With revPBE+D3(BJ), we obtain for hexagonal Li3P (space group P63/mmc) a cell volume (Z = 2) of 103.7 Å³ and a volume per atom of 12.96 Å³. Calculations on RbK2CoV2O8 (space group No. 12) with r2SCAN+rVV10 yield a volume of the unit cell of 405.4 Å³ and a number of formula units Z of 2. Calculations on Mg2GeO4 (magnesium orthogermanate) (space group No. 74) with r2SCAN yield a volume of the conventional unit cell (56 atoms) of 573.7 Å³. With r2SCAN, we obtain for Ag3InHfO5 (space group No. 157) a unit cell volume (Z = 6) of 898.8 Å³.